| Compound | Space group | System | Functional | Calculated band gap [eV] | measured |
|---|---|---|---|---|---|
| LiSr2B5O10 | P2_1/m | - | hybrid DFT (HSE06) | 7.0 | - |
| PbTi2O5 | C2 | - | DFT-LDA | 2.4 | - |
| Li2NpSe3 | Cmmm | - | hybrid DFT (HSE06) | 1.7 | - |
| Ba4SeTe3 | Pmmm | at 6 GPa | HISS+SOC | 2.0 | - |
| Ir2Ta | Pnma | - | N12 | 0.0 | - |
| perovskite YGaO3 | Pnma | - | hybrid DFT (HSE06) | 5.8 | - |
| chalcopyrite CuGaS2 | - | -3% uniaxial strain along [110] | hybrid DFT (HSE06) | 2.3 | unstrained CuGaS2 (chalcopyrite, I-42d): band gap 2.38 eV (298 K) |
| CuAuSn | I4/mmm | - | DFT (PBEsol) | 0.0 | - |